Simulation summary

Task: estimate the LDA result for NbNiB3 (space group Cmcm) (compare: mixture).
Answer: LDA equilibrium volume 8.52 A^3/atom, formation energy in the local density approximation -0.576 eV atom⁻¹ and largest atomic magnetic moment in the local density approximation 0.00 μ_B

Q: What does LDA give for chalcopyrite BeCN2 (space group I-42d) (compare: structure)?
A: The LDA equilibrium volume is 5.93 A^3/atom and the formation energy in the local density approximation is -0.747 eV atom⁻¹.